| Formula | Space group | Method | Density of states effective mass of holes calculated with the HSE06 hybrid functional [mₑ] |
|---|---|---|---|
| chalcopyrite CuAlS2 | I-42d | HSE06 with spin-orbit coupling where it matters, at 300 K | 1.19 |